First-principles data

Task: estimate the r2SCAN linear response result for NaMnP (P4/nmm) (transition: Néel).
Answer: molecular-field Néel point from a linear-response calculation 1330 K, Weiss temperature from linear-response exchange parameters -3061 K and magnon bandwidth from linear-response theory 163 meV

Q: What does r2SCAN+rVV10 give for Au2TeS2 (P2/c)?
A: The net magnetic moment μ is 0.00 μ_B/atom.

Q: What does PBEsol give for ordered Hf0.5Ti0.5O2 (I4_1/amd)?
A: The V/N is 12.0 A^3/atom.

Task: estimate the PBEsol result for InBN2 (P-4m2) (+0.5% biaxial strain in the (001) plane).
Answer: bulk elastic modulus 215 GPa

Q: What does isotropic Eliashberg theory in PBEsol give for IrMg2H4 (C2/m)?
A: The isotropic Eliashberg T_c is 6.2 K.

Q: What does r2SCAN+U give for Fe3Co2K5O10 (I-42d)?
A: The V/N is 15.3 A^3/atom.

Q: What does r2SCAN give for AuAg2In (P3m1)?
A: The lowest zone-center optical phonon frequency (negative if imaginary) is 43.55 cm-1, the e-ph resistivity at 300 K (I ∥ ab) is 8.815 uOhm cm, the phonon-induced electrical resistivity in the c direction at 300 K is 7.206 uOhm cm, the electron-phonon coupling strength λ is 0.342 and the conduction-electron mean free path at 300 K is 16.68 nm.

Task: estimate the r2SCAN result for Ga2Ru (Fddd).
Answer: shear modulus 100 GPa and E-modulus 254 GPa